DFT results

Task: estimate the rVV10 result for Hf$_2$TiTe$_6$ (P$\bar{3}$m1, #164).
Answer: lowest Γ-point phonon frequency excluding acoustic modes (imaginary reported as negative) 18.89 cm-1

Q: What does r2SCAN+D3(BJ) give for HfSn$_2$S$_4$Se$_2$ (Cm, #8) ((001) in-plane biaxial strain of +1.2%)?
A: The lowest Γ-point phonon frequency excluding acoustic modes (imaginary reported as negative) is 44.56 cm-1.

Task: estimate the LDA result for SiGe (Cm) (at 3 GPa).
Answer: lowest Γ-point phonon frequency excluding acoustic modes (imaginary reported as negative) 91.07 cm-1

Task: estimate the MACE-MPA-0 (machine-learned potential) result for D022 VPt$_3$ (I4/mmm, #139) ((100) in-plane biaxial strain of +3%).
Answer: lowest Γ-point phonon frequency excluding acoustic modes (imaginary reported as negative) 82.20 cm-1

Q: What does rVV10 give for germanium(II) telluride (Cmcm, #63)?
A: The lowest Γ-point phonon frequency excluding acoustic modes (imaginary reported as negative) is 27.67 cm-1.

Task: estimate the PBEsol result for TiV$_2$Mn$_3$ (P4/mmm, #123) (in the TiNb$_2$Mn$_3$ lattice) (remark: doubtful).
Answer: lowest Γ-point phonon frequency excluding acoustic modes (imaginary reported as negative) 97.74 cm-1

Q: What does r2SCAN give for SrAgZnGe2 (I-4m2)?
A: The lowest Γ-point phonon frequency excluding acoustic modes (imaginary reported as negative) is 49.50 cm-1.

Q: What does r2SCAN give for NaAg$_4$Cl$_5$ (I4/mmm, #139) (uniaxial ε_[001] = +1.5%, ε$_⊥$ = 0)?
A: The lowest Γ-point phonon frequency excluding acoustic modes (imaginary reported as negative) is 24.12 cm-1.